Computed values

| Compound | Space group | Theory | Result |
|---|---|---|---|
| Mo₂SeS₃ | Cm | DFT-LDA | cell volume 422.1 Å³; number of atoms in the cell 24 |
| AuNaSe | P4/nmm | WC | cell volume V 126.4 Å³; number of atoms in the cell 6 |
| Cd₂Ca₂As₂Se | R-3m | r²SCAN+rVV10 | unit cell volume (hexagonal axes) 513.9 Å³; number of atoms in the cell 21 |
| NaBF₄ | F-43m | DFT (PBE) | volume of the unit cell (Z = 4) 586.1 Å³ |
| hexagonal-diamond Ge | - | SevenNet-l3i5 (machine-learned potential) | volume of the unit cell 95.57 Å³; number of atoms in the cell 4 |
| AlCu₃Se₄ | I-42m | r²SCAN+rVV10 | unit-cell volume (16 atoms) 330.9 Å³; volume per atom 20.68 Å³ |
| CrSnF7 | P2/c | r²SCAN+U+rVV10 | cell volume 203.6 Å³; number of formula units Z 2; volume per atom 11.31 Å³ |
| D022 TaAl3 | I4/mmm | r2SCAN meta-GGA | cell volume (8 atoms) 125.0 Å³ |
| WMo3 | P-1 | PET-OMat-S (machine-learned potential) | cell volume V 127.1 Å³; number of formula units Z 2; volume per atom 15.89 Å³ |
| Y3ScCu4 | P4/mmm | DFT (PBEsol) | unit cell volume 153.3 Å³; number of atoms in the cell 8 |
| K3Sr3P2Sb | P-62m | DFT (PBEsol) | unit cell volume (Z = 1) 287.5 Å³; volume per atom 31.95 Å³ |
| Li₂RbSb | Fm-3m | DFT (PBEsol) | volume of the unit cell (Z = 4) 397.8 Å³ |